{"formula": "Ra₂AuP", "sg": "#225", "xc": "r2SCAN+rVV10", "formation energy [eV/atom]": -0.9}